DFT results

As1 B4 P2 Sb1 (P3m1) was studied in PBEsol, where its cell volume (8 atoms) equals 108.2 Å³.

Within optB88-vdW, CuBC4N4 (P-43m) is found to have a cell volume (Z = 1) of 159.0 Å³.